First-principles data

| compound | space group | system | theory | remark | result |
|---|---|---|---|---|---|
| ZrPt3Al2 | P63/mmc | - | r²SCAN | metallic, and in good metals electrons carry most of the heat | K/μ 2.52; longitudinal sound velocity 4.80 km s⁻¹; sound velocity vT (shear mode) 2.45 km s⁻¹; mean sound velocity vm 2.74 km s⁻¹; Debye temperature 323 K; glass limit of κ_lat 0.84 W/m·K |
| MnFeSn4 | I422 | (100) facet, 6.5 Å slab | HSE06 | doubtful: it includes the strain energy of another functional's geometry | surface energy γ 0.91 J/m^2 |